Task: estimate the DFT-HSE06 result for YAuSnS3 [Cmcm].
Answer: calculated band-gap energy 1.39 eV

Q: What does DFT-HSE06 give for CsCrPuS3 [Cmcm]?
A: The calculated band-gap energy is 0.54 eV.